Simulation summary

We ran r2SCAN on Pt5Ni [Cmmm] and found that its cell volume V (Z = 2) is 176.2 Å³.

When Se [R-3m] is calculated with rev-vdW-DF2, the volume of the unit cell (hexagonal axes, 6 atoms) is 154.5 Å³.

We ran PBEsol on neodymium dioxide [C2/m] and found that its unit-cell volume (Z = 4) is 166.4 Å³.

We ran r²SCAN+SOC on Ti4AuAg [P4/mmm] and found that its unit cell volume is 102.0 Å³ and its number of atoms in the cell is 6.

We ran r²SCAN+U+rVV10 on Tl2VI4Cl2 [C2/m] and found that its unit-cell volume is 587.2 Å³ and its number of atoms in the cell is 18.

We ran r2SCAN on Sn4Sb2Te [R-3m] and found that its cell volume (hexagonal axes, Z = 3) is 638.8 Å³.

We ran r2SCAN on Mg2CrMoO8 [I-4m2] (remark: doubtful) and found that its unit cell volume is 284.2 Å³ and its number of formula units Z is 2.

We ran LDA on Co4Sn [R-3m] and found that its conventional cell volume (hexagonal axes, Z = 3) is 186.7 Å³ and its volume per atom is 12.44 Å³.

When LiClO4 [Pnma] is calculated with r2SCAN, the unit-cell volume (24 atoms) is 283.0 Å³.

We ran r²SCAN+U on KPb4V3O12 [P63] and found that its volume of the unit cell (Z = 2) is 660.0 Å³.

When ScAu [Pm-3m] is calculated with PET-MAD (a learned potential that was trained on r²SCAN), at its own relaxed structure and not DFT's, the volume of the unit cell (2 atoms) is 39.10 Å³ and the volume per atom is 19.55 Å³.

We ran PBE on SrAcTl2 [Fm-3m] and found that its conventional cell volume (16 atoms) is 563.0 Å³.

We ran MACE-MPA-0 (machine-learned potential) on rhombohedral double perovskite Ba2BiTaO6 and found that its volume of the unit cell (hexagonal axes, 30 atoms) is 489.8 Å³.

When La3Ni4Ge2Si2 [I4/mmm] is calculated with r²SCAN+rVV10, the unit-cell volume is 404.1 Å³ and the number of atoms in the cell is 22.

We ran r2SCAN on L12 CrNi3 [Pm-3m] and found that its cell volume (Z = 1) is 43.93 Å³.

When Hf7ZrSi2C4 [Cm] is calculated with HSE06, the cell volume V is 434.7 Å³, the number of atoms in the cell is 28 and the volume per atom is 15.53 Å³.